DFT results

Ga4TeSeS2 [Cm], -1% biaxial strain in the (100) plane; rVV10 (remark: without LO-TO splitting); highest optical phonon frequency at Γ 320 cm^-1